Calculated properties

Task: estimate the r2SCAN result for Bi2IInS4 (C2/m).
Answer: electron band mass 0.37 m₀

Task: estimate the r2SCAN+rVV10 result for francium protactinium chloride (Fr2PaCl6) (P-3m1).
Answer: electron band mass 11.00 m₀

Q: What does PBEsol give for GeOSe (P3_1)?
A: The electron band mass is 0.32 m₀.

Task: estimate the r2SCAN+rVV10 result for calcium lanthanum silver telluride (CaLaAgTe3) (P2_1/m).
Answer: electron band mass 0.42 m₀

Task: estimate the HSE06 with spin-orbit coupling where it matters, over all directions result for chalcopyrite As2MgSn.
Answer: electron band mass 0.10 m₀

Q: What does r2SCAN give for Cm2WN4 (Fddd)?
A: The electron band mass is 0.40 m₀.

Task: estimate the r2SCAN result for Li3Tm3ZrSe8 (R-3m).
Answer: electron band mass 0.73 m₀

Task: estimate the r2SCAN result for aluminum titanium vanadium oxide (AlTiVO6) (P4_2nm).
Answer: electron band mass 3.50 m₀

Task: estimate the LDA result for Cd2MgS2Te (Imm2).
Answer: electron band mass 0.13 m₀

Task: estimate the PBEsol result for O3Pt2S3Si2 (Cm).
Answer: electron band mass 0.74 m₀

Task: estimate the rev-vdW-DF2 result for Ge6Se3SnTe4 (R3m) (+0.75% biaxial strain in the (0001) plane) (remark: doubtful).
Answer: electron band mass 0.36 m₀

Q: What does HSE06 give for AgCaScF6 (P3)?
A: The electron band mass is 0.70 m₀.